ordered GaSe₀.₅S₀.₅ [P3̄m1] by HSE06+D3 -> volume 22.2 Å³ per atom
tetragonal titanium hydride (101) deposited on cubic lithium chloride (100) by r2SCAN+rVV10 -> shortest distance across 2.65 Å, interface dipole 0.69 eV
MgNiP [P6₃/mmc] by DFT (PBEsol) -> formation energy -0.59 eV per atom
Ca₂LuPd₇P₃ [I4̄m2] by DFT (PBEsol) -> density of states within about 0.4 eV of the Fermi level 0.356 states/eV per atom, shear modulus (Hill average) 46.84 GPa, Young's modulus (Hill average) 125.7 GPa, elastic constant C11 189.8 GPa, elastic constant C12 91.60 GPa, elastic constant C13 108.0 GPa
BaCeP₂ [R3̄m] by r2SCAN+rVV10 -> hole mass (in the ab plane) 1.1 m_e, hole mass (along c) 1.2 m_e
Sr₂MgCrN₄ [Pmmn] by r2SCAN + spin-orbit coupling (remark: The undoped crystal's own electrons and holes change the coefficient by 10 μV/K or more up to 10¹⁸ per cm³ at 900 K, and the second set's often at heavier doping and lower temperature too. Those values hang on the gap, and on giving electrons and holes the same relaxation time. r2SCAN usually makes a gap too narrow. HSE06 gives these bands a gap of 1.97 eV) -> undoped Seebeck coefficient (a, 600 K) -670 μV/K, undoped Seebeck coefficient (a, 900 K) -420 μV/K, undoped Seebeck coefficient (b, 600 K) -242 μV/K, undoped Seebeck coefficient (b, 900 K) -181 μV/K, undoped Seebeck coefficient (c, 600 K) 580 μV/K, undoped Seebeck coefficient (c, 900 K) 464 μV/K
Y6InTe5 [C2/m] by r2SCAN+rVV10 -> interband ε2 (0.5 eV) 13, interband ε2 (0.75 eV) 4.1, interband ε2 (1 eV) 4.2, interband ε2 (1.25 eV) 7.0, interband ε2 (1.5 eV) 9.3, interband ε2 (2 eV) 9.1
(010)-oriented Hf₅C₄N surface [Immm], 9.2 Å thick film by HSE06 hybrid DFT -> computed band gap 0.00 eV
cubic BaNbO₃(111) deposited on orthorhombic thallium fluoroberyllate (100) by r2SCAN+rVV10 (remark: this method failed a lab check: work of separation) -> work of separation 1.66 J/m²
RbB₃N₂H₁₂ [P2₁/c] by r2SCAN + spin-orbit coupling -> valence spin splitting 0.00 meV, valence spin splitting coefficient α 0.00 eV Å, conduction spin splitting 0.00 meV, conduction spin splitting coefficient α 0.00 eV Å
Ba₂SmSbO₆ [Fm3̄m], holes by HSE06 hybrid DFT -> Seebeck coefficient at 300 K (doping 1e+18 per cm³) 750 μV/K, Seebeck coefficient at 300 K (doping 1e+19 per cm³) 552 μV/K, Seebeck coefficient at 300 K (doping 1e+20 per cm³) 355 μV/K, Seebeck coefficient at 300 K (doping 1e+21 per cm³) 167 μV/K
ZrFeGe2 [P4/nmm] by r2SCAN meta-GGA -> elastic constant (C11) 213 GPa, elastic constant (C12) 103 GPa, elastic constant (C13) 82.5 GPa, elastic constant (C33) 184 GPa, elastic constant (C44) 91.3 GPa, elastic constant (C66) 119 GPa
C21H13ClO [P-1] by r2SCAN+rVV10 shifted to the HSE06 gap -> computed onset above band gap 0.01 eV, onset of direct absorption at 10 per μm 2.66 eV, direct absorption at 589 nm 0.00 per μm, efficiency of an ideal solar cell 0.5 μm thick by direct absorption 10.1 %
Cs₂NaCmF₆ [Fm3̄m] by r2SCAN meta-GGA -> energy above hull 7 meV/atom, cohesive energy 4.62 eV/atom, density 5.61 g/cm³, net moment 7 μB per formula unit, formation energy with spin-orbit coupling -3.459 eV/atom
Cs₂LiAsS₄ [Cmc2₁] by r2SCAN+rVV10 -> hole mass (along a) 0.54 m_e, hole mass (along c) 3.8 m_e, hole mass (along b) 21 m_e
RbAgTiTe₃ [P2₁/m] by r2SCAN+rVV10 -> states at Fermi level with spin-orbit coupling 0.04 per eV per atom
Cu₃InO₆ [Cmmm] by r2SCAN meta-GGA -> rms displacement along one axis at 298 K (Cu) 0.061 Å, rms displacement along one axis at 298 K (In) 0.078 Å, rms displacement along one axis at 298 K (O) 0.073 Å
amorphous Si66La34 oxide by r2SCAN+rVV10 (remark: a learned potential made the glass) -> harmonic heat capacity (500 K) 0.613 J/(g K), harmonic heat capacity (600 K) 0.645 J/(g K)
Er₃Cu₄Sn₄ [Immm] by r2SCAN meta-GGA -> electrons per atom (filled shells, Sn 5p) 3.2, band centre from the Fermi level (filled shells, Sn 5p) -2.89 eV
ordered W₀.₇₅Mo₀.₂₅S₂ [P6̄m2] by r2SCAN+rVV10 -> electron density of states mass 1.4 m_e, effective density of conduction states at 300 K 4.1e+19 per cm³, distance to the next conduction band 0.36 eV, hole mass 0.82 m_e, hole density of states mass 0.73 m_e, effective density of valence states at 300 K 1.6e+19 per cm³
C₆H₂₀BGaO [P1̄] by r2SCAN+rVV10 -> electrons per atom (filled shells, Ga 4s) 0.8, band centre from the valence band top (filled shells, Ga 4s) -4.98 eV, electrons per atom (filled shells, Ga 4p) 1.2, band centre from the valence band top (filled shells, Ga 4p) -3.25 eV, electrons per atom (filled shells, H 1s) 0.8, band centre from the valence band top (filled shells, H 1s) -4.00 eV
NaTaN₂ [R3̄m] by r2SCAN + spin-orbit coupling -> undoped Seebeck coefficient (a, 900 K) 209 μV/K, undoped Seebeck coefficient (c, 900 K) -620 μV/K
Ru₅Co₂Ni₅ [C2/m] by DFT (PBEsol) -> computed band gap 0.00 eV
Ba₂Ce₃S₈ [C2/m] by r2SCAN+rVV10 -> field gradient Vzz (Ba) -4.11 ×10²¹ V/m², field gradient's asymmetry (Ba) 0.18, quadrupole coupling size (Ba) 23.4 MHz, highest NQR line (Ba) 11.8 MHz
Mg5Ni3O8 [R-3m] by r2SCAN+U -> bulk over shear modulus 1.46, longitudinal sound speed 8.55 km/s, transverse sound speed 5.11 km/s, mean sound speed 5.66 km/s, Debye temperature 803 K, minimum lattice thermal conductivity 2.4 W/(m K)
spinel Y₂ZnSe₄, at 600 kelvin by r2SCAN+rVV10 -> frequency below which heat is carried in 100 nm grains (50%) 42 cm-1, frequency below which heat is carried in 100 nm grains (90%) 125 cm-1
(101)-oriented CuPS₃ surface [P4₂/mnm], S-terminated, with Cu beneath, from the bulk band edges by r2SCAN meta-GGA -> surface ionization energy 5.42 eV
LaAu₃Bi [Cmcm] by r2SCAN meta-GGA -> resistivity times mean free path along worst axis 42.3 ×10⁻¹⁶ Ω m²
V2MoO8 [Cmm2], +0.75% uniaxial strain along [100] by evGW0@PBEsol (remark: doubtful: differences from other cells or methods may come from unequal k-meshes, smearings or other settings) -> computed smallest direct gap 2.890 eV
BiScV₂O₈ [P3̄m1] by r2SCAN meta-GGA -> quadrupole coupling size (Sc) 17.7 MHz, highest NQR line (Sc) 3.79 MHz, field gradient Vzz (V) 1.20 ×10²¹ V/m², field gradient's asymmetry (V) 0.00, quadrupole coupling size (V) 1.51 MHz, highest NQR line (V) 0.323 MHz
Mg₃BN₃ [P6₃/mmc], point defect Cr_B, 1 out of 8 by DSH (remark: doubtful: the result may have an error that comes from the set-up or the analysis) -> largest spin moment on one atom 2.464 μB
(101̄0)-oriented Hg₃Te₂S surface [P3m1] by r2SCAN+rVV10 -> surface energy 0.25 J/m²